Calculated properties

HSE06 hybrid DFT predicts that POF (P21) has a calculated band gap of 5.2 eV.
HSE06+D3 predicts that HgBeTe2 (I-42d) has a calculated least direct gap of 1.91 eV, a calculated band gap with spin-orbit coupling of 1.61 eV, a density of 7.29 g/cm³ and an energy above competing phases of 11 meV/atom.
r2SCAN+rVV10 predicts that a Ti(0001) coating on VB(101) (CrB structure) has a spacing of 1.63 Å.
r2SCAN+rVV10 gives C17H14ClNO5 (P-1) a mean electron effective mass of 42.00 electron masses.